DFT results

hexagonal ordered WTe0.5Se1.5 [P-6m2, No. 187] was studied in r²SCAN with independent particles and HSE06's gap, where absorption reaches 1 per μm (remark: by direct transitions alone, 0.41 eV above the indirect gap), where its photon energy at which absorption reaches 1 per μm equals 1.92 eV.